Computed values

Mg<sub>4</sub>CuAu<sub>5</sub> [No. 123] by r2SCAN => bare Drude plasma energy 7.92 eV, lowest principal unscreened plasma frequency 7.64 eV, localized surface plasmon resonance quality factor −ε<sub>1</sub>/ε<sub>2</sub> at 633 nm 2.2, percentage of solar radiation absorbed by an opaque slab 15 %, VLT (10 nm film) 28 %, hyperbolic bandwidth 0.00 eV
tetragonal MoO<sub>2</sub>(100) on Sr<sub>2</sub>Ta<sub>2</sub>O<sub>7</sub>(010) by r²SCAN+rVV10 (remark: this method failed a lab check: work of separation) => W<sub>sep</sub> 0.301 J/m2
defect chalcopyrite CdAl<sub>2</sub>Te<sub>4</sub>, H interstitial defect by HSE06 => (1-/1+) defect level above the top of the valence band 1.29 eV, (1-/1+) defect level below the bottom of the conduction band 1.28 eV
Rb<sub>3</sub>Pd<sub>2</sub>O<sub>4</sub> [No. 63] by r2SCAN => magnetic moment 0.11 μ_B/atom
dicopper sulfate [No. 70] by r²SCAN+rVV10 => copper electric field gradient (V<sub>zz</sub>) -5.15 ×10²¹ V/m², Cu quadrupolar asymmetry parameter η<sub>Q</sub> 0.47, absolute value of the nuclear quadrupole coupling constant of copper 27.4 MHz, highest Cu NQR frequency 14.2 MHz, sulfur electric field gradient (V<sub>zz</sub>) -1.14 ×10²¹ V/m², S quadrupolar asymmetry parameter η<sub>Q</sub> 0.18
Rb<sub>4</sub>AuI<sub>2</sub>Cl [No. 10] by r²SCAN+rVV10 shifted to the HSE06 gap => principal refractive index at 589 nm (axis inclined 3° to c) 1.84, refractive index at 589 nm for light polarized along b 1.85, index of refraction at 589 nm approximately perpendicular to the bc-plane 1.85
CaZrV<sub>2</sub>O<sub>8</sub> [No. 119], at T = 600 K by r2SCAN => a-axis lattice thermal conductivity 2.7 W/m-K, lattice thermal conductivity κ<sub>l</sub> in the b direction 2.7 W/m-K, c-axis phonon thermal conductivity k<sub>ph</sub> 3.9 W/m-K
NaTbSe<sub>2</sub> [No. 166] by r²SCAN+rVV10 => electron band mass 0.49 mₑ
ordered GeS<sub>0.4</sub>Se<sub>0.6</sub> [No. 139] by r²SCAN+rVV10+SOC => enthalpy of formation -0.18 eV atom⁻¹
K3CuF7 [P4/mbm] by r2SCAN => magnetic moment 0.01 μ_B/atom
ZrAg<sub>3</sub> [No. 59] by r2SCAN => d<sub>NN</sub>(Ag–Ag) 2.86 Å, shortest Zr–Ag distance 2.89 Å
ordered Ta<sub>0.75</sub>Nb<sub>0.25</sub>FeCoGa [No. 215], (111)-plane biaxial strain: +3%, cell clamped out of plane by PBEsol => magnetic moment 0.25 μ_B/atom
Sc<sub>3</sub>Au<sub>2</sub>CuZn<sub>3</sub>(10-10) [No. 189], film 18.2 angstroms in thickness by PBEsol => E<sub>vac</sub> − E<sub>F</sub> 3.73 eV
Pb<sub>2</sub>CdS<sub>3</sub>(001) [No. 71], film 12.1 angstroms in thickness by r2SCAN => E<sub>surf</sub> 0.34 J/m2
Sn2ZrSSe5 [P3m1] by LAK => electron band mass 0.55 mₑ
Sb<sub>2</sub>S<sub>3</sub>(100) on ZnGeAs<sub>2</sub>(110) by r²SCAN+rVV10 => W<sub>sep</sub> 0.50 J/m2, shortest nearest-neighbor distance across the interface 2.28 Å, interface dipole Δ -0.42 eV